When a neutral vacancy on the O sublattice in double perovskite MoMgBa2O6 is calculated with DFT-r2SCAN, the energy of a vacancy of the most electronegative element is 4.94 eV.